- Sn(100) on an In$_{2}$O$_{3}$(110) (bixbyite type) substrate: r²SCAN+rVV10 vertical distance across the interface 2.25 Å
- Al17O21N3 in Cm, (21-1) surface: r²SCAN+rVV10 surface energy per unit area 2.15 J/m^2
- TiNb$_{2}$Sn in P4$_{2}$/mmc: r2SCAN N(E$_{F}$) including spin-orbit coupling 1.16 per eV per atom
- Ag4 Cu4 F32 K5 Tb1 in P4, start: r²SCAN: GW (G0W0 from r²SCAN) (remark: 4f levels left out) calculated E$_{gap}$ 5.43 eV
- ordered In$_{0.2}$Al$_{0.8}$Sb in I$\bar{4}$m2: WC (remark: doubtful: it includes the strain energy of another functional's geometry) ΔE$_{f}$ -0.12 eV atom⁻¹
- ZnHfF$_{6}$ in R$\bar{3}$: r2SCAN elastic stiffness C15 -0.4 GPa
- Rb$_{2}$Cu$_{2}$TiS$_{4}$ in P4$_{2}$/mcm, Ti-on-Cu antisite defect: r²SCAN with HSE06 band edges (+2/+1) CTL above the VBM 0.18 eV, (+2/+1) CTL below the CBM 2.46 eV, (+1/0) CTL above the VBM 1.61 eV, (+1/0) CTL below the CBM 1.03 eV, (0/-1) CTL above the VBM 2.62 eV, (0/-1) CTL below the CBM 0.01 eV
- zinc-blende aluminum arsenide, As-site O neighboring As-site Te: HSE06 (remark: the host may rearrange around O_As–Te_As(0)) metastable (+1/0) CTL above the VBM 0.68 eV, metastable (+1/0) CTL below the CBM 1.42 eV
- orthorhombic zinc silicon nitride, N-site vacancy, Wyckoff 4a (0.11, 0.15, 0.41), at the chemical potential limit that most favors the defect: r²SCAN with HSE06 band edges (remark: further charges may be stable) formation energy at the VBM for charge state +3 -1.17 eV, formation energy at the VBM for charge state +2 -0.25 eV, formation energy at the VBM for charge state +1 0.62 eV, formation energy at the VBM for charge state 0 4.24 eV, formation energy at the VBM for charge state -1 8.20 eV, formation energy at the VBM for charge state -2 12.86 eV
- NiMnTi2O6 in R3: r²SCAN+U F$_{vib}$(50 K) 69 meV per atom, F$_{vib}$(100 K) 68 meV per atom, F$_{vib}$(200 K) 61 meV per atom, F$_{vib}$(298 K) 47 meV per atom, F$_{vib}$(600 K) -32 meV per atom, F$_{vib}$(1000 K) -193 meV per atom
- ordered Hf$_{0.5}$Zr$_{0.5}$O$_{2}$ in Pc, Zr-site Al neighboring Zr-site La, alloy in an ordered configuration: HSE06 binding energy (isolated defects minus complex) for Fermi energy at mid-gap 0.15 eV, binding energy (isolated defects minus complex) for Fermi energy at the conduction band edge 0.15 eV
- TaW$_{4}$Mo$_{5}$ in P4/mmm: r2SCAN ρλ along the worst axis 9.93 ×10⁻¹⁶ Ω m²
- LiCuMg2O4 in C2/c: HSE06 calculated E$_{gap}$ 1.99 eV
- LaAlSi in I$\bar{4}$m2: r2SCAN (remark: metallic, and in good metals electrons carry most of the heat) K/G 1.39, longitudinal acoustic velocity 5.84 km s⁻¹, shear-wave speed c$_{s}$ 3.54 km s⁻¹, Debye-averaged speed of sound 3.91 km s⁻¹, Debye characteristic temperature 409 K, κ$_{L}$,min 0.89 W/m-K
- Zr$_{2}$PSe$_{2}$ in R$\bar{3}$m: r²SCAN+rVV10 average QTAIM atomic volume of Zr 13.4 Å3, average QTAIM atomic volume of P 23.8 Å3, average QTAIM atomic volume of Se 30.7 Å3
- ScRu2Bi in Fm-3m: HSE06 calculated band gap including spin-orbit coupling 0.00 eV